DFT results

ordered CuIn0.5Ga0.5Se2 in I-42m by r2SCAN with spin–orbit coupling (remark: The undoped crystal's own electrons and holes change the coefficient by 10 μV/K or more up to 10¹⁹ per cm³ at 300 K, up to 10¹⁹ at 600 K and up to 10²⁰ at 900 K, and the second set's often at heavier doping and lower temperature too. Those values, of which some even have their sign reversed, hang on the gap, and on giving electrons and holes the same relaxation time. r2SCAN usually makes a gap too narrow. HSE06 gives these bands a gap of 0.78 eV) → S_a (undoped, 300 K) -128 μV K⁻¹, S_a (undoped, 600 K) -80 μV K⁻¹, S_a (undoped, 900 K) -70 μV K⁻¹, intrinsic c-axis thermopower at 300 K -138 μV K⁻¹, intrinsic c-axis thermopower at 600 K -92 μV K⁻¹, intrinsic c-axis thermopower at 900 K -80 μV K⁻¹